Computed values

When orthorhombic CsB₃O₅ (space group P2₁2₁2₁, #19) is calculated with r²SCAN, the elastic constant C44 is 31.9 GPa, the elastic constant C55 is 23.6 GPa and the elastic constant C66 is 20.3 GPa. When rhombohedral Y₄Mg₃In (space group R-3m, #166) is calculated with r²SCAN, the elastic constant C11 is 104 GPa, the elastic constant C12 is 27.7 GPa, the elastic constant C13 is 15.6 GPa, the elastic constant C33 is 117 GPa, the elastic constant C44 is 27.0 GPa and the elastic constant C14 is -17.8 GPa. When tetragonal Mn₃CoAs₂ (space group P-4m2, #115) is calculated with r²SCAN, the elastic constant C11 is 157 GPa, the elastic constant C12 is 45.7 GPa, the elastic constant C13 is 61.3 GPa, the elastic constant C33 is 199 GPa, the elastic constant C44 is 42.5 GPa and the elastic constant C66 is 42.7 GPa. We ran r²SCAN on tetragonal Ir₂InGa₂ (space group P4/mbm, #127) and found that its elastic constant C11 is 258 GPa, its elastic constant C12 is 168 GPa, its elastic constant C13 is 117 GPa, its elastic constant C33 is 300 GPa, its elastic constant C44 is 46.0 GPa and its elastic constant C66 is 47.2 GPa. When triclinic Sr₄Hf₃SnO₁₂ (space group P-1, #2) is calculated with r²SCAN, the elastic constant C11 is 283 GPa, the elastic constant C12 is 115 GPa, the elastic constant C13 is 107 GPa, the elastic constant C22 is 284 GPa, the elastic constant C23 is 93.7 GPa and the elastic constant C33 is 301 GPa. When Cu2Ge2As3P (space group C2) is calculated with r²SCAN, the elastic constant C11 is 103 GPa, the elastic constant C12 is 71.4 GPa, the elastic constant C13 is 63.8 GPa, the elastic constant C22 is 101 GPa, the elastic constant C23 is 73.5 GPa and the elastic constant C33 is 96.2 GPa. When C22H14N4O4 (space group P-1) is calculated with r2SCAN+rVV10, the elastic constant C44 is 8.9 GPa, the elastic constant C55 is 5.5 GPa, the elastic constant C66 is 24.7 GPa, the elastic constant C14 is 1.1 GPa, the elastic constant C15 is -0.6 GPa and the elastic constant C16 is -14.0 GPa. When orthorhombic Ca₂ZnO₃ (space group Cmc2₁, #36) is calculated with r²SCAN, the elastic constant C11 is 147 GPa, the elastic constant C12 is 116 GPa, the elastic constant C13 is 63.0 GPa, the elastic constant C22 is 151 GPa, the elastic constant C23 is 68.7 GPa and the elastic constant C33 is 135 GPa. When orthorhombic Sc₂MgZr₅ (space group Amm2, #38) is calculated with r²SCAN, the elastic constant C11 is 122 GPa, the elastic constant C12 is 51.1 GPa, the elastic constant C13 is 44.7 GPa, the elastic constant C22 is 126 GPa, the elastic constant C23 is 54.5 GPa and the elastic constant C33 is 128 GPa. When orthorhombic V₃Rh₃Pt₂ (space group Pmmm, #47) is calculated with r²SCAN, the elastic constant C11 is 397 GPa, the elastic constant C12 is 159 GPa, the elastic constant C13 is 152 GPa, the elastic constant C22 is 333 GPa, the elastic constant C23 is 164 GPa and the elastic constant C33 is 319 GPa. We ran r²SCAN on TiFe2P2 (space group P-3m1) and found that its elastic constant C11 is 198 GPa, its elastic constant C12 is 82.6 GPa, its elastic constant C13 is 75.0 GPa, its elastic constant C33 is 223 GPa, its elastic constant C44 is 83.0 GPa and its elastic constant C14 is 21.2 GPa. When orthorhombic V₃AlC (space group Pnma, #62) is calculated with r²SCAN (remark: elastically unstable), the elastic constant C11 is 241 GPa, the elastic constant C12 is 154 GPa, the elastic constant C13 is 82.2 GPa, the elastic constant C22 is 299 GPa, the elastic constant C23 is 129 GPa and the elastic constant C33 is 314 GPa. When orthorhombic Sc₂Pd₂Al (space group Immm, #71) is calculated with r²SCAN, the elastic constant C44 is 7.4 GPa, the elastic constant C55 is 32.8 GPa and the elastic constant C66 is 56.7 GPa. We ran r²SCAN on monoclinic Zr₂CoCu (space group P2₁/m, #11) and found that its elastic constant C11 is 187 GPa, its elastic constant C12 is 96.9 GPa, its elastic constant C13 is 103 GPa, its elastic constant C22 is 156 GPa, its elastic constant C23 is 112 GPa and its elastic constant C33 is 148 GPa. When tetragonal Cs₂MnF₅ (space group P4/mmm, #123) is calculated with r2SCAN+U, the elastic constant C11 is 39.0 GPa, the elastic constant C12 is 5.1 GPa, the elastic constant C13 is 16.3 GPa, the elastic constant C33 is 69.9 GPa, the elastic constant C44 is 14.1 GPa and the elastic constant C66 is 5.9 GPa. When monoclinic BaCaVO(PO₄)₂ (space group P2₁/c, #14) is calculated with r2SCAN+U, the elastic constant C11 is 132 GPa, the elastic constant C12 is 55.9 GPa, the elastic constant C13 is 68.7 GPa, the elastic constant C22 is 152 GPa, the elastic constant C23 is 66.1 GPa and the elastic constant C33 is 127 GPa.